Calculated properties

Formula	Symmetry	System	Theory	Remark	Result
Ga2RhSc8	C2/m	-	r2SCAN	-	scandium 3d density of states at the Fermi energy per eV per scandium atom 0.56; rhodium 4d density of states at the Fermi energy per eV per rhodium atom 0.13; gallium 4s density of states at the Fermi energy per eV per gallium atom 0.013; gallium 4p density of states at the Fermi energy per eV per gallium atom 0.13
SrHo2CuO5	Pnma	-	r2SCAN	-	effective electron mass in the b direction 7.5 m0; electron effective mass along the a axis 13 m0
Ag2ScInS4	I-4	-	r2SCAN	signs depend on the cell's orientation	d14 (SHG) 27.7 pm/V; d31 (SHG) -0.57 pm/V
NpCoRb2O6	I4/mmm	-	HSE06	-	calculated minimum direct band gap 2.14 eV; calculated E_g (with SOC) 2.05 eV
SnMg6O8	Fm-3m	-	r2SCAN	-	stiffness coefficient c11 239 GPa; stiffness coefficient c12 89.1 GPa; stiffness coefficient c44 123 GPa
Mo2FePt9	P4/mmm	-	r2SCAN	-	average volume per atom 15.2 Å^3/atom
YSiSe3	P21/c	vacancy on the Se sublattice (V_Se), at (0.28, 0.69, 0.93) on a 4e lattice site	r2SCAN with HSE06 band edges	further charges may be stable	zero-phonon line for electron capture in charge state +2 2.00 eV; relaxation energy for electron capture in charge state +2 1.56 eV; average phonon energy ⟨ħω⟩ for electron trapping at a defect of charge +2 8 meV; lower bound on the HR factor for electron capture at charge +2 202.0; classical NMP barrier (e⁻ capture, initial charge state +2) 0.03 eV
MgCaSe2	R-3m	Se-site Br (Br_Se)	HSE06	-	trap level E_t − E_v (0/+1) 3.33 eV; trap depth E_c − E_t (0/+1) 0.03 eV